Simulation summary

Y2Ga2Al (C2/m); DFT-r2SCAN; energy above the convex hull 14 meV atom⁻¹; cohesive energy 4.20 eV/atom; total DOS at the Fermi energy 0.47 per eV per atom; unenhanced Sommerfeld coefficient γ 5.60 mJ/(mol K²); calculated density 5.26 g/cm^3
LaPd2Zn10 (Fmmm); DFT-r2SCAN; energy above the convex hull 88 meV atom⁻¹; cohesive energy 2.38 eV/atom; total DOS at the Fermi energy 0.46 per eV per atom; unenhanced Sommerfeld coefficient γ 14.2 mJ/(mol K²); calculated density 7.97 g/cm^3